DFT results

We ran PET-MAD-S 1.6 (machine-learned potential) on Ru2GeSi (space group P21) and found that its volume of the unit cell is 110.0 Å³, its number of atoms in the cell is 8 and its volume per atom is 13.75 Å³.
When Y5Ta2N5 (space group No. 139) is calculated with r²SCAN, the volume of the unit cell is 372.0 Å³ and the number of atoms in the cell is 24.
We ran r²SCAN on YMn5Ge3 (space group No. 63) and found that its volume of the unit cell is 622.4 Å³ and its number of atoms in the cell is 36.
When La3Co2Ni7 (space group No. 166) is calculated with r²SCAN, the volume of the unit cell (hexagonal axes) is 544.7 Å³, the number of formula units Z is 3 and the volume per atom is 15.13 Å³.
When Sc2YGaN4 (space group No. 12) is calculated with vdW-DF3-opt2, the volume of the unit cell (Z = 2) is 188.8 Å³.
When CuSe (space group No. 225) is calculated with GGA-PBE, the volume of the unit cell (Z = 4) is 136.5 Å³.
We ran r2SCAN+rVV10 on K3Be2Cl8 (space group No. 166) and found that its volume of the unit cell (hexagonal axes) is 959.0 Å³, its number of formula units Z is 3 and its volume per atom is 24.59 Å³.
When Mg3Cd5S5Te3 (space group No. 156) is calculated with GGA-PBEsol, the volume of the unit cell is 437.2 Å³, the number of formula units Z is 1 and the volume per atom is 27.32 Å³.
When Mg3SSeTe (space group No. 8) is calculated with r²SCAN, the volume of the unit cell is 326.6 Å³ and the number of atoms in the cell is 12.
We ran revPBE on Nb3W3PtAl (space group No. 146) and found that its volume of the unit cell (hexagonal axes) is 401.3 Å³ and its number of atoms in the cell is 24.
We ran SevenNet-l3i5 (machine-learned potential) on NiMo (space group No. 221) and found that its volume of the unit cell is 27.02 Å³, its number of atoms in the cell is 2 and its volume per atom is 13.51 Å³.
We ran GGA-PBEsol on LiSmS2 (space group No. 166) and found that its volume of the unit cell (hexagonal axes, 12 atoms) is 244.3 Å³.
We ran r²SCAN on RbKO (space group No. 131) and found that its volume of the unit cell is 142.4 Å³ and its number of formula units Z is 2.
When PdAg2Zn2 (space group No. 166) is calculated with PBEsol+SOC, the volume of the unit cell (hexagonal axes, Z = 3) is 223.5 Å³.
When ScInGaN3 (space group No. 12) is calculated with GGA-PBE, the volume of the unit cell is 274.8 Å³, the number of atoms in the cell is 24 and the volume per atom is 11.45 Å³.
We ran r²SCAN on RbV2S2O (space group No. 123) and found that its volume of the unit cell is 113.0 Å³ and its number of atoms in the cell is 6.